DFT results

Task: estimate the r2SCAN+U result for MoWNa2O6 (#14).
Answer: ΔE_hull 28 meV atom⁻¹ and volumetric mass density 6.11 g/cm³

Q: What does r2SCAN+rVV10 give for C12H12FNO3 (#2)?
A: The ΔE_hull is 242 meV atom⁻¹, the cohesive energy per atom is 4.96 eV/atom and the volumetric mass density is 1.51 g/cm³.

Task: estimate the r2SCAN+rVV10 result for HgCdSe2 (P-4m2).
Answer: ΔE_hull 17 meV atom⁻¹, cohesive energy per atom 2.34 eV/atom, volumetric mass density 6.81 g/cm³ and DFT+SOC formation energy -0.478 eV/atom

Task: estimate the r2SCAN+rVV10 result for SrBaGeS4 (#11).
Answer: ΔE_hull 0.0 meV atom⁻¹, cohesive energy per atom 4.64 eV/atom and volumetric mass density 3.85 g/cm³

In experiments on RaI2O6 (phase not stated), the formation enthalpy is -245.4 kcal/mol, or -1.182 eV/atom (single crystal, 298 K).
Task: estimate the r²SCAN result for RaI2O6 (#15).
Answer: ΔE_hull 0.0 meV atom⁻¹, cohesive energy per atom 3.45 eV/atom, volumetric mass density 5.46 g/cm³ and DFT+SOC formation energy -1.096 eV/atom

Q: What does r2SCAN+rVV10 give for Rb2YbI4 (I4/mmm)?
A: The ΔE_hull is 59 meV atom⁻¹, the cohesive energy per atom is 3.07 eV/atom, the volumetric mass density is 4.28 g/cm³ and the DFT+SOC formation energy is -1.652 eV/atom.

Q: What does r2SCAN+rVV10 give for TlAg2GaSe4 (I-4)?
A: The ΔE_hull is 27 meV atom⁻¹, the cohesive energy per atom is 3.18 eV/atom, the volumetric mass density is 6.30 g/cm³ and the DFT+SOC formation energy is -0.359 eV/atom.

Q: What does r2SCAN+rVV10 give for Sr5Sn2P6 (Pbam)?
A: The ΔE_hull is 13 meV atom⁻¹, the cohesive energy per atom is 3.96 eV/atom, the volumetric mass density is 4.11 g/cm³ and the DFT+SOC formation energy is -1.037 eV/atom.

Task: estimate the r2SCAN+U result for Co9Cu3O16 (#8).
Answer: ΔE_hull 18 meV atom⁻¹ and volumetric mass density 6.14 g/cm³

Task: estimate the r2SCAN+rVV10 result for Cs2Hg3Ge2S8 (P-1).
Answer: ΔE_hull 0.0 meV atom⁻¹, cohesive energy per atom 3.10 eV/atom, volumetric mass density 5.06 g/cm³ and DFT+SOC formation energy -0.673 eV/atom

Task: estimate the r²SCAN result for WPaKO6 (#74).
Answer: ΔE_hull 92 meV atom⁻¹, cohesive energy per atom 6.45 eV/atom, volumetric mass density 5.76 g/cm³ and DFT+SOC formation energy -2.875 eV/atom

Task: estimate the r2SCAN+rVV10 result for C12H18O5 (#2).
Answer: ΔE_hull 247 meV atom⁻¹, cohesive energy per atom 4.54 eV/atom and volumetric mass density 1.46 g/cm³

Task: estimate the r²SCAN result for CsRaSiO4H (#4).
Answer: ΔE_hull 47 meV atom⁻¹, cohesive energy per atom 5.05 eV/atom, volumetric mass density 5.43 g/cm³ and DFT+SOC formation energy -2.491 eV/atom

Q: What does r2SCAN+rVV10 give for Pu3CeRb4S8 (#166)?
A: The ΔE_hull is 0.0 meV atom⁻¹, the cohesive energy per atom is 4.71 eV/atom and the volumetric mass density is 5.32 g/cm³.

Task: estimate the r2SCAN+rVV10 result for C13H14CoN2O8S2 (P-1).
Answer: ΔE_hull 203 meV atom⁻¹, cohesive energy per atom 4.89 eV/atom and volumetric mass density 1.83 g/cm³

Task: estimate the r²SCAN result for V2BiGdO8 (#119).
Answer: ΔE_hull 2 meV atom⁻¹, cohesive energy per atom 5.88 eV/atom, volumetric mass density 5.88 g/cm³ and DFT+SOC formation energy -2.633 eV/atom

Task: estimate the r2SCAN+rVV10 result for C17H11N3O3 (#4).
Answer: ΔE_hull 279 meV atom⁻¹, cohesive energy per atom 5.38 eV/atom and volumetric mass density 1.61 g/cm³

Task: estimate the r2SCAN+rVV10 result for C16H12CoN2O6 (#14).
Answer: ΔE_hull 214 meV atom⁻¹, cohesive energy per atom 5.28 eV/atom and volumetric mass density 1.78 g/cm³

Task: estimate the r²SCAN result for Ba2WO5 (Pnma).
Answer: ΔE_hull 0.0 meV atom⁻¹, cohesive energy per atom 6.23 eV/atom, volumetric mass density 7.28 g/cm³ and DFT+SOC formation energy -2.944 eV/atom

Q: What does r2SCAN+rVV10 give for MgLiFrPo2 (#119)?
A: The ΔE_hull is 0.0 meV atom⁻¹, the volumetric mass density is 6.19 g/cm³ and the DFT+SOC formation energy is -0.960 eV/atom.

Task: estimate the r2SCAN+rVV10 result for LaAsO3 (#166).
Answer: ΔE_hull 205 meV atom⁻¹, cohesive energy per atom 5.69 eV/atom and volumetric mass density 4.62 g/cm³

Task: estimate the r2SCAN+rVV10 result for C14H15NO (Pc).
Answer: ΔE_hull 130 meV atom⁻¹, cohesive energy per atom 4.98 eV/atom and volumetric mass density 1.33 g/cm³

Q: What does r²SCAN give for Pt2La2O5 (#84)?
A: The ΔE_hull is 0.0 meV atom⁻¹, the cohesive energy per atom is 6.09 eV/atom, the volumetric mass density is 9.73 g/cm³ and the DFT+SOC formation energy is -2.373 eV/atom.

Task: estimate the r2SCAN+rVV10 result for C8H10Cl2O4Pb2 (#14).
Answer: ΔE_hull 88 meV atom⁻¹, cohesive energy per atom 4.67 eV/atom, volumetric mass density 3.85 g/cm³ and DFT+SOC formation energy -0.591 eV/atom

Q: What does r²SCAN give for PbBPO5 (#152)?
A: The ΔE_hull is 0.0 meV atom⁻¹, the cohesive energy per atom is 5.61 eV/atom, the volumetric mass density is 5.73 g/cm³ and the DFT+SOC formation energy is -2.237 eV/atom.

Task: estimate the r2SCAN+rVV10 result for AuCsS (#63).
Answer: ΔE_hull 0.0 meV atom⁻¹, cohesive energy per atom 3.45 eV/atom, volumetric mass density 6.21 g/cm³ and DFT+SOC formation energy -0.879 eV/atom

Q: What does r2SCAN+rVV10 give for Bi6AtO12 (#148)?
A: The ΔE_hull is 42 meV atom⁻¹, the volumetric mass density is 9.10 g/cm³ and the DFT+SOC formation energy is -0.957 eV/atom.

Task: estimate the r2SCAN+rVV10 result for Bi2SeSI2 (Pm).
Answer: ΔE_hull 22 meV atom⁻¹, cohesive energy per atom 2.77 eV/atom, volumetric mass density 6.13 g/cm³ and DFT+SOC formation energy -0.373 eV/atom

Task: estimate the r2SCAN+rVV10 result for C10H6Cd2Cl4CuN4O4 (#15).
Answer: ΔE_hull 202 meV atom⁻¹, cohesive energy per atom 4.80 eV/atom and volumetric mass density 2.53 g/cm³

Task: estimate the r2SCAN+rVV10 result for Cs2SeI4 (#139).
Answer: ΔE_hull 54 meV atom⁻¹, cohesive energy per atom 2.44 eV/atom, volumetric mass density 4.07 g/cm³ and DFT+SOC formation energy -0.997 eV/atom

Task: estimate the r2SCAN+rVV10 result for ScAuTe2 (#113).
Answer: ΔE_hull 61 meV atom⁻¹, cohesive energy per atom 4.12 eV/atom, volumetric mass density 8.05 g/cm³ and DFT+SOC formation energy -0.851 eV/atom

Q: What does r²SCAN give for V2Sr4O9 (#165)?
A: The ΔE_hull is 233 meV atom⁻¹, the cohesive energy per atom is 5.68 eV/atom and the volumetric mass density is 4.66 g/cm³.